Simulation summary

Within r2SCAN+rVV10, amorphous ZnO–SnO2–Al2O3 (71.5 mol% ZnO, 24.9 mol% SnO2, 3.6 mol% Al2O3) (remark: a learned potential made the glass; this method failed its lab check; its conductivities tend to be low) is found to have a Allen-Feldman thermal conductivity at 300 K of 0.800 W/(m K) and a thermal diffusivity at 300 K of 0.297 mm²/s.
amorphous SiO2–Al2O3–CaO (46.6 mol% SiO2, 22.7 mol% Al2O3, 30.7 mol% CaO) was studied in r2SCAN+rVV10 (remark: a learned potential made the glass; this method failed its lab check; its conductivities tend to be low), where its Allen-Feldman thermal conductivity at 300 K equals 0.954 W/(m K) and its thermal diffusivity at 300 K equals 0.470 mm²/s.
amorphous Ge29Se46S25 was studied in r2SCAN+rVV10 (remark: a learned potential made the glass; this method failed its lab check; its conductivities tend to be low), where its Allen-Feldman thermal conductivity at 300 K equals 0.144 W/(m K) and its thermal diffusivity at 300 K equals 0.114 mm²/s.
amorphous SiO2–B2O3–La2O3 (81 mol% SiO2, 10.1 mol% B2O3, 8.9 mol% La2O3) was studied in r2SCAN+rVV10 (remark: a learned potential made the glass; this method failed its lab check; its conductivities tend to be low), where its Allen-Feldman thermal conductivity at 300 K equals 0.683 W/(m K) and its thermal diffusivity at 300 K equals 0.395 mm²/s.